First-principles data

LaScAgIn (F4̄3m, cubic) was studied in r2SCAN meta-GGA, where its CIE 1976 lightness equals 71, its CIELAB red-green coordinate a* equals 3, its CIELAB b* equals -9 and its CIELAB chroma C* equals 10. Within r2SCAN meta-GGA, Sr₂Rh₃CuGa₄ (P4̄m2, tetragonal) is found to have a CIE 1976 lightness of 80, a CIELAB red-green coordinate a* of 4, a CIELAB b* of 2 and a CIELAB chroma C* of 4. Within r2SCAN meta-GGA, BaNi₅Si₂ (Immm, orthorhombic) is found to have a CIE 1976 lightness of 79, a CIELAB red-green coordinate a* of 1, a CIELAB b* of 6 and a CIELAB chroma C* of 6. Cu₃AsSeS₃ (Cm, monoclinic) was studied in r2SCAN meta-GGA, where its CIE 1976 lightness equals 62, its CIELAB red-green coordinate a* equals 2, its CIELAB b* equals -5 and its CIELAB chroma C* equals 5. Ba₂Pt₄GaGe₃ (P4̄m2, tetragonal) was studied in r2SCAN meta-GGA, where its CIE 1976 lightness equals 80, its CIELAB red-green coordinate a* equals -3, its CIELAB b* equals 11 and its CIELAB chroma C* equals 11. Pd₁₂In₃Bi (P4/mmm, tetragonal) was studied in r2SCAN meta-GGA, where its CIE 1976 lightness equals 84, its CIELAB red-green coordinate a* equals -1, its CIELAB b* equals 1 and its CIELAB chroma C* equals 1. SrLa₂Ag₂ (Cmcm, orthorhombic) was studied in r2SCAN meta-GGA, where its CIE 1976 lightness equals 79, its CIELAB red-green coordinate a* equals 3, its CIELAB b* equals 9 and its CIELAB chroma C* equals 10. Within r2SCAN meta-GGA, ZrPd₂Ag (Pmmn, orthorhombic) is found to have a CIE 1976 lightness of 76, a CIELAB red-green coordinate a* of -1, a CIELAB b* of -2 and a CIELAB chroma C* of 2. ScNb₅ (Cmmm, orthorhombic) was studied in r2SCAN meta-GGA, where its CIE 1976 lightness equals 79, its CIELAB red-green coordinate a* equals 3, its CIELAB b* equals 3 and its CIELAB chroma C* equals 5. Within r2SCAN meta-GGA, Ta₂VMo₆ (C2/m, monoclinic) is found to have a CIE 1976 lightness of 81, a CIELAB red-green coordinate a* of 1, a CIELAB b* of 1 and a CIELAB chroma C* of 1. Within r2SCAN meta-GGA, Y₃Ru₄Ga₄ (I4̄3m, cubic) is found to have a CIE 1976 lightness of 73, a CIELAB red-green coordinate a* of 3, a CIELAB b* of -3 and a CIELAB chroma C* of 4. Within r2SCAN meta-GGA, Bi2Rh2O7 (Fd-3m) is found to have a CIE 1976 lightness of 51, a CIELAB red-green coordinate a* of -4, a CIELAB b* of -14 and a CIELAB chroma C* of 15.